Calculated properties

## orthorhombic ZrTiNb$_3$ in No. 63
r2SCAN results
magnetization M: 0.00 μB/atom

## 1L-GaTe/NbSe$_2$ interface
r2SCAN+rVV10 with HSE06 band edges results
remark: this method failed a lab check: a barrier's change between two contacts, against spectra
Schottky barrier Φ$_n$: 1.653 eV
Schottky barrier Φ$_p$: 0.469 eV

## C12H9CoO4 in C2/c
r2SCAN+rVV10 results
hull distance: 222 meV atom⁻¹
cohesive energy: 5.28 eV atom⁻¹
ρ$_{calc}$: 1.95 g cm⁻³

## rhombohedral MgInGaO$_4$ in No. 160
r2SCAN results
frequency of the strongest IR mode: 523 cm⁻¹
integrated IR intensity (strongest peak): 1285 km/mol
total IR intensity: 4164 km/mol
highest polar longitudinal optical phonon frequency: 683 cm⁻¹

## orthorhombic YSc$_2$Cu$_4$Ge$_4$ in No. 71
r2SCAN results
interband imaginary permittivity ε″ at 0.5 eV: 43
interband imaginary permittivity ε″ at 0.75 eV: 19
interband imaginary permittivity ε″ at 1 eV: 16
interband imaginary permittivity ε″ at 1.25 eV: 17
interband imaginary permittivity ε″ at 1.5 eV: 17
interband imaginary permittivity ε″ at 2 eV: 21

## triclinic C$_{12}$H$_{18}$Cu$_4$I$_4$N$_4$ in No. 2
r2SCAN+rVV10 results
B/G: 2.11
longitudinal wave velocity: 3.09 km/s
transverse sound velocity: 1.67 km/s
average sound velocity: 1.86 km/s
Debye temperature: 244 K
κ$_L$,min: 0.70 W/m·K

## monoclinic Pd(NO$_3$)$_2$ (palladium nitrate) in No. 14, C substitutional on O (CO), site 4e at 0.33 0.19 0.96, in equilibrium with the phases into which the crystal would decompose
r2SCAN+rVV10 with HSE06 band edges results
defect formation energy with E$_F$ halfway between the VBM and CBM: 8.87 eV

## tetragonal MgSc$_2$SnN$_4$ in No. 121
LDA results
formation energy: -1.44 eV atom⁻¹